At the r2SCAN+U level, orthorhombic AgCo(SeO3)2 (space group #33) shows a mean Bader charge on silver atoms of 0.73 e, a mean Bader charge on cobalt atoms of 1.58 e, a mean Bader charge on selenium atoms of 2.05 e and a mean Bader charge on oxygen atoms of -1.07 e. According to r2SCAN+rVV10, triclinic C17H8AgF3N2O3S (space group #2) has a mean Bader charge on fluorine atoms of -0.68 e.